Calculated properties

Task: estimate the DFT-PBEsol result for W3Rh5 (space group Amm2) (at 1.5 GPa).
Answer: lowest optical phonon at the zone centre (negative if imaginary) 102.2 cm⁻¹

Q: What does r²SCAN+rVV10 give for AgCuZnGeTe4(121) (space group I-4, No. 82)?
A: The surface energy is 0.48 J/m².

Q: What does DFT-r2SCAN give for Au5In (space group Cmmm, No. 65)?
A: The reflectance (450 nm) is 56 %, the reflectance (550 nm) is 67 %, the reflectance (633 nm) is 76 % and the reflectance (650 nm) is 77 %.

Q: What does r²SCAN+rVV10 with HSE06 band edges give for a Rh dopant on a Ge site (RhGe) in alpha-GeTe (remark: further charges may be stable)?
A: The transition level above valence band (0/-3) is 0.25 eV and the transition level below conduction band (0/-3) is 0.48 eV.

Task: estimate the r²SCAN+U result for PaGeV2O8 (space group Cmm2, No. 35).
Answer: energy above hull 107 meV/atom, density 6.64 g/cm³ and formation energy with spin-orbit coupling -2.692 eV/atom

Task: estimate the DFT-r2SCAN result for Ga2GeS (space group I-42d, No. 122) (calculated at 300 K).
Answer: frequency below which heat is carried in 100 nm grains (50%) 61 cm-1 and frequency below which heat is carried in 100 nm grains (90%) 130 cm-1

Q: What does DFT-r2SCAN give for La2AuGe2 (space group C2/m, No. 12)?
A: The mean Bader charge (La) is 1.45 e, the mean Bader charge (Au) is -1.12 e and the mean Bader charge (Ge) is -0.89 e.

Q: What does r²SCAN+rVV10 with HSE06 band edges give for SrZnF4(101) (I4_1/a)/CuGaSe2(101) (I-42d)?
A: The valence offset (film less substrate) is -4.14 eV and the conduction offset (film less substrate) is 2.15 eV.

Task: estimate the r²SCAN with HSE06 band edges result for a Nb dopant on a Ti site (NbTi) in SrMg3TiN4 (space group I4_1/a, No. 88).
Answer: emission width at 300 K (hole capture at charge 0) 0.59 eV

Task: estimate the DFT-r2SCAN result for PrCoSb2 (space group P4/nmm) (remark: 4f levels left out).
Answer: theoretical band gap 0.00 eV

Task: estimate the r²SCAN+rVV10 result for CsNaZnBr4 (space group P21/m).
Answer: electron density of states mass 0.37 m_e, effective density of conduction states at 300 K 5.6e+18 per cm³, distance to the next conduction band 1.06 eV, hole mass 1.8 m_e, hole density of states mass 3.4 m_e and effective density of valence states at 300 K 1.6e+20 per cm³

Q: What does r²SCAN with spin–orbit coupling give for BaLaCo4P4 (space group P4/mmm)?
A: The orbital moments (spins along a, La) is -0.001 μB.

Q: What does r²SCAN with HSE06 band edges give for Mo2B/diamond(110) (remark: this method failed its lab check)?
A: The electron barrier is 4.11 eV and the hole barrier is 1.19 eV.

Task: estimate the DFT-r2SCAN result for Mn2VGa(110) (space group Fm-3m, No. 225) (Mn2VGa-terminated, with Mn2VGa beneath).
Answer: tensile surface stress averaged over directions 0.6 N/m

Q: What does DFT-r2SCAN give for ordered NiGe0.75Si0.25(10-1) (space group P2_1/m, No. 11) (Ge-terminated, with Ni beneath)?
A: The work function is 4.73 eV.

Q: What does r²SCAN+U give for maricite-type NaMnPO4?
A: The Neel temperature is 16 K, the mean field temperature is 21 K, the Curie Weiss temperature is -20 K, the magnon bandwidth is 2.2 meV, the fastest magnon speed is 1.1 km/s and the slowest magnon speed is 0.78 km/s.

Q: What does DFT-r2SCAN give for Y2Au3GaAl4 (space group P-4m2)?
A: The theoretical band gap with spin-orbit coupling is 0.00 eV.

Q: What does DFT-HSE06 give for EuAl2AmO6 (space group Imm2, No. 44)?
A: The theoretical least direct gap is 1.32 eV.

Task: estimate the DFT-r2SCAN result for Hf2TiIr2In3 (space group Amm2).
Answer: colour CIELAB (L*) 80, colour CIELAB (a*) 1, colour CIELAB (b*) 2 and colour CIELAB (C*) 3

Q: What does DFT-r2SCAN give for TiRuGe(011) (space group Ima2, No. 46) (Ti-terminated, with 2 Ti beneath and, on the other side, Ti-terminated, with 2 Ge beneath)?
A: The mean surface energy is 2.42 J/m² and the mean tensile surface stress averaged over directions is 2.0 N/m.

Task: estimate the DFT-r2SCAN result for Ac2O2(CN2) (space group P-3m1, No. 164).
Answer: field gradient Vzz (Ac) 20.3 ×10²¹ V/m², field gradient's asymmetry (Ac) 0.00, field gradient Vzz (C) -4.02 ×10²¹ V/m², field gradient's asymmetry (C) 0.00, field gradient Vzz (O) -0.37 ×10²¹ V/m² and field gradient's asymmetry (O) 0.00

Q: What does DFT-r2SCAN give for SrCa2Mg3 (space group P4/mmm, No. 123)?
A: The states at the Fermi level is 0.85 per eV per atom.

Q: What does r²SCAN+rVV10 give for SrAgSb2 (space group P4/nmm, No. 129)?
A: The plasma frequency is 4.00 eV, the rms Fermi velocity is 5.33 ×10⁵ m/s, the resistivity times mean free path is 18.1 ×10⁻¹⁶ Ω m², the lowest plasma frequency is 2.45 eV, the highest plasma frequency is 4.58 eV and the resistivity times mean free path along best axis is 14.4 ×10⁻¹⁶ Ω m².

Q: What does DFT-r2SCAN give for Pm3DyO6 (space group R-3, No. 148) (remark: 4f levels left out)?
A: The theoretical band gap is 4.49 eV.